Simulation summary

Calculations on Ni3B (trinickel boride) (Pnma, orthorhombic) with r2SCAN yield an elastic modulus c11 of 330 GPa, an elastic modulus c12 of 201 GPa, an elastic modulus c13 of 225 GPa, an elastic modulus c22 of 360 GPa, an elastic modulus c23 of 189 GPa and an elastic modulus c33 of 341 GPa.
With r2SCAN+U, we obtain for CuFeP2O7 (P1, triclinic) an elastic modulus c45 of -5.6 GPa, an elastic modulus c46 of 0.1 GPa and an elastic modulus c56 of -6.0 GPa.
Calculations on BaTiRhP2 (I-4m2, tetragonal) with r2SCAN yield an elastic modulus c11 of 133 GPa, an elastic modulus c12 of 67.2 GPa, an elastic modulus c13 of 54.5 GPa, an elastic modulus c33 of 108 GPa, an elastic modulus c44 of 34.8 GPa and an elastic modulus c66 of 42.7 GPa.
With r2SCAN, we obtain for V11Co (Immm) an elastic modulus c44 of 30.3 GPa, an elastic modulus c55 of 77.4 GPa and an elastic modulus c66 of 36.7 GPa.
Calculations on VFe4Co (P4/mmm) with r2SCAN yield an elastic modulus c11 of 266 GPa, an elastic modulus c12 of 125 GPa, an elastic modulus c13 of 113 GPa, an elastic modulus c33 of 264 GPa, an elastic modulus c44 of 110 GPa and an elastic modulus c66 of 120 GPa.
With r2SCAN, we obtain for Y2PdCu (P2_1/m, monoclinic) an elastic modulus c46 of 0.1 GPa.
With r2SCAN, we obtain for HfZr6In5 (P2/m, monoclinic) an elastic modulus c46 of 24.6 GPa.
With r2SCAN, we obtain for La3Al2Si4 (C2/m, monoclinic) an elastic modulus c11 of 152 GPa, an elastic modulus c12 of 55.7 GPa, an elastic modulus c13 of 24.9 GPa, an elastic modulus c22 of 152 GPa, an elastic modulus c23 of 57.5 GPa and an elastic modulus c33 of 166 GPa.
Calculations on Mg3ZnO4 (Pm-3m) with r2SCAN yield an elastic modulus c11 of 298 GPa, an elastic modulus c12 of 111 GPa and an elastic modulus c44 of 139 GPa.
With r2SCAN, we obtain for Y3Ir2Si4 (C2/m, monoclinic) an elastic modulus c11 of 179 GPa, an elastic modulus c12 of 95.1 GPa, an elastic modulus c13 of 66.6 GPa, an elastic modulus c22 of 237 GPa, an elastic modulus c23 of 58.9 GPa and an elastic modulus c33 of 263 GPa.
With r2SCAN, we obtain for YPd2Pt3 (P6/mmm, hexagonal) an elastic modulus c11 of 293 GPa, an elastic modulus c12 of 143 GPa, an elastic modulus c13 of 122 GPa, an elastic modulus c33 of 312 GPa and an elastic modulus c44 of 60.1 GPa.
With r2SCAN, we obtain for La2PtZn (P2_1/m, monoclinic) an elastic modulus c46 of 0.3 GPa.